{"compound": "Ca2ScRh5Ge2", "space_group": "P4/mbm", "method": "r²SCAN", "interband ε2 (0.5 eV)": 85, "interband ε2 (0.75 eV)": 43, "interband ε2 (1 eV)": 28, "interband ε2 (1.25 eV)": 21, "interband ε2 (1.5 eV)": 17, "interband ε2 (2 eV)": 14}
{"compound": "ScAu4Zn2Al", "space_group": "R-3m, #166", "method": "r²SCAN", "electrons per atom (filled shells, Sc 3d)": 2.0, "band centre from the Fermi level (filled shells, Sc 3d) [eV]": -2.57, "electrons per atom (filled shells, Au 5d)": 9.7, "band centre from the Fermi level (filled shells, Au 5d) [eV]": -5.34, "electrons per atom (filled shells, Zn 3d)": 10, "band centre from the Fermi level (filled shells, Zn 3d) [eV]": -7.82}
{"compound": "MgRuB2", "space_group": "Pnma", "system": "99Ru Mössbauer spectrum", "method": "r²SCAN", "isomer shift against Ru metal (Ru) [mm/s]": -0.16, "quadrupole coupling (Ru) [mm/s]": 0.49, "field gradient Vzz (Ru) [×10²¹ V/m²]": 6.34, "field gradient's asymmetry (Ru)": 0.18}
{"compound": "AuInSnSe3", "space_group": "Cmcm, #63", "method": "r2SCAN+rVV10", "calculated least direct gap [eV]": 0.51, "calculated band gap with spin-orbit coupling [eV]": 0.33}
{"compound": "Sr29Ac2O32", "space_group": "C2/m", "system": "(22-1) surface", "method": "r²SCAN", "surface energy [J/m²]": 0.76}
{"compound": "LiRh2Ge", "space_group": "Fm-3m, #225", "method": "r²SCAN", "elastic constant (C11) [GPa]": 326, "elastic constant (C12) [GPa]": 119, "elastic constant (C44) [GPa]": 99.2}
{"compound": "Bi2Sn2Te5", "space_group": "P-3m1, #164", "method": "r2SCAN+rVV10", "colour CIELAB (L*)": 83, "colour CIELAB (a*)": 1, "colour CIELAB (b*)": -6, "colour CIELAB (C*)": 7}
{"compound": "BaNb(BO3)2", "space_group": "R-3, #148", "method": "HSE", "calculated least direct gap [eV]": 1.88}